Calculated properties

Task: estimate the r2SCAN meta-GGA result for Ba1 Ni2 Zn1 [R3̄m, rhombohedral] (remark: metallic, and in good metals electrons carry most of the heat).
Answer: Pugh's ratio B/G 2.57, longitudinal speed of sound 3.94 km s⁻¹, shear wave velocity 2.00 km s⁻¹, Debye sound velocity vD 2.24 km s⁻¹, Debye temperature 243 K and minimum phonon thermal conductivity 0.59 W/mK

Task: estimate the r2SCAN meta-GGA result for Heusler Ni₂NbGa [Fm3̄m, cubic].
Answer: formation energy -0.36 eV atom⁻¹

Task: estimate the HSE06 hybrid DFT result for Li2PuZr2Se6 [C2/m].
Answer: theoretical energy gap 0.00 eV

Q: What does r2SCAN meta-GGA give for Ag2 Li1 Sb2 Y1 [P3̄m1, trigonal]?
A: The G is 24 GPa and the Young's modulus E is 64 GPa.